compound & space group & case & functional & remark & result \\
\hline
Ti$_{3}$MnGa$_{2}$C$_{2}$ & #156 & - & r2SCAN & - & density 5.77 g/cm^3 \\
Pd$_{3}$Se$_{8}$ & #1 & - & r2SCAN & - & density 5.50 g/cm^3; decomposition energy (negative if stable) 9 meV per atom; cohesive energy per atom 3.21 eV per atom \\
amorphous Ge$_{22}$Sb$_{22}$Se$_{56}$ & - & - & r2SCAN+rVV10 & a learned potential made the glass & density 4.883 g/cm^3; tensile modulus 20.356 GPa; mean coordination number (MCN) 2.703; mean nearest-neighbour bond distance 2.537 Å; energy of formation from the elements -0.159 eV per atom \\
FeCrWO$_{6}$ & #102 & - & r2SCAN+U & - & density 6.77 g/cm^3; decomposition energy (negative if stable) 5 meV per atom \\
amorphous As$_{22}$Te$_{78}$ & - & - & r2SCAN+rVV10 & a learned potential made the glass & density 5.54 g/cm^3 \\
CoSnPb & #46 & - & r2SCAN & - & density 11.01 g/cm^3; average nearest-neighbor distance 2.741 Å; a 5.562 Å; unit cell dimension b 6.468 Å; cell length c 6.453 Å; average distance from Sn to its 15 nearest neighbors 3.211 Å \\
MnIrTe & F-43m & - & r2SCAN & - & density 10.67 g/cm^3; decomposition energy (negative if stable) 154 meV per atom; cohesive energy per atom 4.47 eV per atom; electronic density of states at the Fermi level N(E$_{F}$) 0.46 per eV per atom \\
ordered Cd$_{0.4}$Zn$_{0.6}$O & #4 & - & r2SCAN & - & density 6.21 g/cm^3; decomposition energy (negative if stable) 37 meV per atom; cohesive energy per atom 3.52 eV per atom \\
amorphous Ge$_{21}$Sb$_{13}$S$_{40}$Te$_{26}$ & - & - & r2SCAN+rVV10 & a learned potential made the glass & density 4.261 g/cm^3; tensile modulus 20.9 GPa; mean coordination number (MCN) 2.57; mean nearest-neighbour bond distance 2.472 Å; energy of formation from the elements -0.153 eV per atom \\
Co$_{3}$Ru & #187 & - & PBEsol & - & density 10.31 g/cm^3; average nearest-neighbor distance 2.447 Å; a 2.551 Å; cell length c 7.939 Å; average of the 12 shortest interatomic distances from the Ru site 2.537 Å \\
amorphous Ge$_{40}$Ga$_{25}$Se$_{35}$ & - & - & r2SCAN+rVV10 & a learned potential made the glass & density 5.034 g/cm^3; tensile modulus 60.351 GPa; mean coordination number (MCN) 3.547; mean nearest-neighbour bond distance 2.470 Å; energy of formation from the elements -0.221 eV per atom \\
amorphous Ta56W25Ge19 oxide & - & - & r2SCAN+rVV10 & a learned potential made the glass & density 6.37 g/cm^3 \\
Ti$_{3}$V$_{3}$Sb$_{2}$ & #155 & - & r2SCAN & - & density 6.84 g/cm^3 \\
amorphous Si$_{17}$Te$_{83}$ & - & - & r2SCAN+rVV10 & a learned potential made the glass & density 5.06 g/cm^3 \\
Bi$_{2}$FeTe$_{5}$ & #12 & - & r2SCAN+rVV10 & - & density 7.37 g/cm^3; decomposition energy (negative if stable) 90 meV per atom; cohesive energy per atom 2.93 eV per atom; electronic density of states at the Fermi level N(E$_{F}$) 0.25 per eV per atom \\
CuGa$_{5}$O$_{8}$ & #11 & spin-restricted & r2SCAN & - & density 6.09 g/cm^3; cohesive energy per atom 4.80 eV per atom \\
Pd3PbH & Pm-3m & - & r2SCAN & - & density 12.51 g/cm^3; cohesive energy per atom 3.73 eV per atom; electronic density of states at the Fermi level N(E$_{F}$) 0.607 per eV per atom \\
AgAuBi$_{8}$ & #21 & - & r2SCAN & - & density 10.86 g/cm^3; average nearest-neighbor distance 2.954 Å; a 6.673 Å; unit cell dimension b 13.29 Å; cell length c 6.813 Å; average of the 4 shortest interatomic distances from the Bi site 3.159 Å \\
Ta$_{4}$Zn$_{3}$ & #62 & spin-restricted & r2SCAN & - & density 13.71 g/cm^3; cohesive energy per atom 5.27 eV per atom; electronic density of states at the Fermi level N(E$_{F}$) 0.556 per eV per atom \\
amorphous 28.9Al$_{2}$O$_{3}$-19Y$_{2}$O$_{3}$-17.4B$_{2}$O$_{3}$-34.7SiO$_{2}$ (mol%) & - & - & r2SCAN+rVV10 & a learned potential made the glass & density 3.370 g/cm^3; tensile modulus 105.257 GPa; mean number of nearest neighbours around a cation 4.658; mean nearest-neighbour bond distance 1.894 Å; energy of formation from the elements -3.188 eV per atom \\
V$_{7}$Rh & #229 & - & r2SCAN & - & density 7.24 g/cm^3; decomposition energy (negative if stable) 20 meV per atom; cohesive energy per atom 4.96 eV per atom; electronic density of states at the Fermi level N(E$_{F}$) 1.23 per eV per atom \\
Ce2Tc & I4/mmm & - & r2SCAN & - & density 10.10 g/cm^3; decomposition energy (negative if stable) -39 meV per atom; cohesive energy per atom 4.86 eV per atom; electronic density of states at the Fermi level N(E$_{F}$) 1.00 per eV per atom \\
Cs$_{2}$Hg$_{3}$Sn$_{2}$ & #199 & - & r2SCAN & - & density 6.10 g/cm^3; decomposition energy (negative if stable) 55 meV per atom; cohesive energy per atom 1.56 eV per atom \\
La5Si3O & I4/mcm & - & r2SCAN & - & density 5.61 g/cm^3 \\
Cu$_{7}$V$_{6}$O$_{19}$ & #2 & - & r2SCAN+U+rVV10 & - & density 5.17 g/cm^3; decomposition energy (negative if stable) 1 meV per atom \\
InZr$_{3}$N$_{5}$ & #12 & - & r2SCAN & - & density 6.28 g/cm^3; decomposition energy (negative if stable) 66 meV per atom; cohesive energy per atom 6.18 eV per atom \\
amorphous 35.1Ga$_{2}$O$_{3}$-37.8SiO$_{2}$-27WO$_{3}$ (mol%) & - & - & r2SCAN+rVV10 & a learned potential made the glass; the cells have voids & density 4.26 g/cm^3 \\
Lu$_{3}$Mn$_{2}$Si$_{3}$ & #63 & - & r2SCAN & - & density 8.14 g/cm^3; decomposition energy (negative if stable) -4 meV per atom; cohesive energy per atom 4.90 eV per atom; electronic density of states at the Fermi level N(E$_{F}$) 0.58 per eV per atom \\
amorphous Hf83Lu17 oxynitride with 50% N & - & - & r2SCAN+rVV10 & a learned potential made the glass & density 10.2 g/cm^3 \\
Li$_{5}$Ni$_{4}$N$_{4}$ & #187 & - & r2SCAN & - & density 3.31 g/cm^3 \\
Sr$_{3}$Ti$_{2}$VN$_{6}$ & #11 & - & PBEsol & - & density 4.90 g/cm^3; decomposition energy (negative if stable) 56 meV per atom; electronic density of states at the Fermi level N(E$_{F}$) 0.16 per eV per atom \\
Sc$_{2}$Si$_{2}$N$_{4}$Se & #148 & - & r2SCAN+rVV10 & - & density 3.85 g/cm^3; decomposition energy (negative if stable) 134 meV per atom; cohesive energy per atom 6.04 eV per atom \\